{"formula": "Pt3Mg3Ge2Sb", "sg": "I-4m2, #119", "xc": "DFT-r2SCAN", "unit cell volume (18 atoms) [Å³]": 345.4}
{"formula": "AuRbSeS", "sg": "Pmc21, #26", "xc": "DFT (LDA)", "unit-cell volume (8 atoms) [Å³]": 207.9}
{"formula": "GaNaSi2N4", "sg": "Pc, #7", "xc": "DFT-r2SCAN", "unit cell volume (Z = 2) [Å³]": 170.9, "volume per atom [Å³]": 10.68}
{"formula": "ordered SrS0.25Se0.75", "sg": "Cmmm, #65", "xc": "DFT-r2SCAN", "cell volume V [Å³]": 481.8, "number of atoms in the cell": 16, "volume per atom [Å³]": 30.11}
{"formula": "Ga3AlBAs5", "sg": "R3m, #160", "xc": "DFT-PBE", "unit cell volume (hexagonal axes) [Å³]": 662.3, "number of atoms in the cell": 30}
{"formula": "ZnCrTe2", "sg": "R-3m, #166", "xc": "DFT-PBEsol", "remark": "not the ground state", "cell volume V (hexagonal axes, 12 atoms) [Å³]": 268.0, "volume per atom [Å³]": 22.34}
{"formula": "NiSe", "sg": "P42/mmc, #131", "xc": "DFT-r2SCAN", "unit cell volume [Å³]": 74.08, "number of atoms in the cell": 4}
{"formula": "BaLa2Ag3", "sg": "P4/mmm", "xc": "PET-OMat-S (machine-learned potential)", "volume of the unit cell (6 atoms) [Å³]": 181.9}
{"formula": "B3N2P", "sg": "P-6m2, #187", "xc": "rev-vdW-DF2", "volume of the conventional unit cell (12 atoms) [Å³]": 116.4}
{"formula": "Al2GaIn3Sb6", "sg": "C222, #21", "xc": "DFT-PBEsol", "cell volume V [Å³]": 761.5, "number of formula units Z": 2}
{"formula": "Al2NiIr2FeHf2", "sg": "P-4m2, #115", "xc": "DFT-r2SCAN", "cell volume V [Å³]": 117.7, "number of formula units Z": 1}
{"formula": "AuHf4GeC2", "sg": "P-6m2, #187", "xc": "DFT-r2SCAN", "unit cell volume [Å³]": 128.9, "number of formula units Z": 1}
{"formula": "Ag2Cu3Al5", "sg": "Cm", "xc": "DFT-PBEsol", "volume of the conventional unit cell (Z = 2) [Å³]": 300.7}
{"formula": "WGeSi", "sg": "Cmmm", "xc": "DFT-PBE", "volume of the unit cell [Å³]": 174.7, "number of formula units Z": 4}
{"formula": "α-PtTi", "xc": "PET-MAD-S 1.6 (machine-learned potential)", "unit cell volume [Å³]": 61.76, "number of formula units Z": 2}
{"formula": "Pd2Te", "sg": "Cmc21, #36", "xc": "DFT-r2SCAN", "conventional cell volume [Å³]": 445.9, "number of formula units Z": 8}
{"formula": "TaInSe4", "sg": "P2/c, #13", "xc": "MS-B86bl", "cell volume (Z = 2) [Å³]": 305.0}
{"formula": "B20 GaPd", "xc": "PET-OMat-S (machine-learned potential)", "unit cell volume [Å³]": 122.1, "number of formula units Z": 4}
{"formula": "PtRuMn6N2", "sg": "P4/mmm, #123", "xc": "MACE-MPA-0 (machine-learned potential)", "cell volume V [Å³]": 112.0, "number of atoms in the cell": 10, "volume per atom [Å³]": 11.20}
{"formula": "IrCr3Hf2", "sg": "P63/mmc, #194", "xc": "DFT-PBE", "volume of the conventional unit cell (12 atoms) [Å³]": 182.5, "volume per atom [Å³]": 15.21}
{"formula": "ordered In0.25Al0.75Te", "sg": "P63mc, #186", "xc": "MACE-MPA-0+D3(BJ) (machine-learned potential)", "unit cell volume [Å³]": 506.0, "number of atoms in the cell": 16}
{"formula": "W2GeSi", "sg": "Fm-3m, #225", "xc": "DFT-r2SCAN", "unit-cell volume [Å³]": 233.2, "number of formula units Z": 4}
{"formula": "Sn3Y5", "sg": "P63/mcm, #193", "xc": "DFT-r2SCAN", "volume of the conventional unit cell [Å³]": 458.7, "number of atoms in the cell": 16, "volume per atom [Å³]": 28.67}
{"formula": "YNa3O3", "sg": "Pm-3m, #221", "xc": "r²SCAN0", "unit cell volume (7 atoms) [Å³]": 98.56, "volume per atom [Å³]": 14.08}